According to DFT-HSE06, Ba3Bi4Br8I4Sr9 (C2) has a total magnetic moment of 0.00 μB per formula unit. At the DFT-PBEsol level, CoPdPt4 (P4/mmm) shows a total magnetic moment of 2.89 μB per formula unit. According to DFT-PBE, NiPd (R-3m) (remark: doubtful) has a total magnetic moment of 1.05 μB per formula unit. According to DFT-PBEsol, CaZrTa2N4 (P-3m1) has a total magnetic moment of 0.00 μB per formula unit. At the DFT-r2SCAN level, AlFeNb (P-62m) shows a total magnetic moment of 0.00 μB per formula unit. At the DFT-r2SCAN level, Eu2I2O (Ibam) (remark: the magnetic order is undecided) shows a total magnetic moment of 14.0 μB per formula unit. At the DFT-r2SCAN level, AgFe2NaS4 (P2_1) shows a total magnetic moment of 0.00 μB per formula unit. According to DFT-HSE06, vanadium(IV) telluride (VTe2) (P-6m2) (remark: other calculations of this phase find no net moment) has a total magnetic moment of 1.00 μB per formula unit. At the DFT-HSE06 level, Hf4Zr4Ir4CoNi3 (P-43m) (remark: another spin order may be lower) shows a total magnetic moment of 1.63 μB per formula unit. According to r2SCAN+rVV10, C16H20Gd2O20S2 (P-1) has a total magnetic moment of 7.00 μB per formula unit. According to DFT-r2SCAN, Tl4MnSnF12 (R-3m) (remark: another spin order may be lower) has a total magnetic moment of 3.00 μB per formula unit. According to DFT-r2SCAN, CoFeHfTa (F-43m) has a total magnetic moment of 1.95 μB per formula unit.